Computed values

[first-order quasi-harmonic phonons in HSE06 (with r2SCAN's k-mesh correction)] MgZrO3 (space group R3c): KR (300 K, HSE06) = 158.6 GPa, mean linear thermal expansion coefficient from 300 to 1000 K calculated with HSE06 = 9.63 ppm/°C, coefficient of linear thermal expansion αL at room temperature, averaged over directions (HSE06 hybrid functional) = 8.0 ppm/°C, thermodynamic Grüneisen parameter at room temperature calculated with the HSE06 hybrid functional = 1.40, specific heat at constant pressure at room temperature calculated with HSE06 = 96.0 J/(mol K), HSE06 thermal pressure coefficient at room temperature = 3.84 MPa/K
[first-order quasi-harmonic phonons in HSE06 (with r2SCAN's k-mesh correction)] chalcopyrite CuAlTe2: KR (300 K, HSE06) = 50.3 GPa, mean linear thermal expansion coefficient from 300 to 1000 K calculated with HSE06 = 10.3 ppm/°C, coefficient of linear thermal expansion αL at room temperature, averaged over directions (HSE06 hybrid functional) = 9.7 ppm/°C, thermodynamic Grüneisen parameter at room temperature calculated with the HSE06 hybrid functional = 1.07, specific heat at constant pressure at room temperature calculated with HSE06 = 94.8 J/(mol K), HSE06 thermal pressure coefficient at room temperature = 1.51 MPa/K; vs experimental value: linear thermal expansion coefficient = 9.13 10⁻⁶/K (chalcopyrite, powder, 298 K, average over directions, (2a+c)/3, X-ray diffraction)